First-principles data

formula, symmetry, functional, computed energy gap including spin-orbit interaction [eV]
Rb3Ce2ThSe6, "C2/m, #12", r²SCAN+rVV10, 0.00
antiperovskite Sc3TlC, -, r2SCAN, 0.00
NaPuBe2H8, "P-3, #147", r2SCAN, 0.00
Co2PuI8, P-1, r²SCAN+U+rVV10, 0.00